Within HSE06, CdTl2SiSe4 (I-42m) is found to have a volume of the unit cell (Z = 2) of 446.5 Å³.

Within r2SCAN+U, Ag4CuF7 (P-1) is found to have a volume of the unit cell of 331.4 Å³, a number of formula units Z of 2 and a volume per atom of 13.81 Å³.

Within rVV10, Y5C (R-3m) is found to have a unit cell volume (hexagonal axes, 18 atoms) of 502.2 Å³.

LiRuO3 (Pnma) was studied in MACE-MPA-0 (machine-learned potential), where its unit cell volume equals 196.7 Å³, its number of atoms in the cell equals 20 and its volume per atom equals 9.833 Å³.

cubic antiperovskite Ba3NBi was studied in PET-OMAD-S (machine-learned potential), where its unit cell volume equals 164.8 Å³ and its number of atoms in the cell equals 5.

Within PBEsol, InGaN2 (P-4m2) is found to have a volume of the conventional unit cell of 53.12 Å³ and a number of atoms in the cell of 4.

Within r2SCAN+rVV10, Na3Tl2Bi3 (Cmcm) is found to have a cell volume (32 atoms) of 988.8 Å³ and a volume per atom of 30.90 Å³.

vacancy-ordered double perovskite Rb2PdCl6 was studied in PBE, where its unit cell volume equals 1055 Å³ and its number of atoms in the cell equals 36.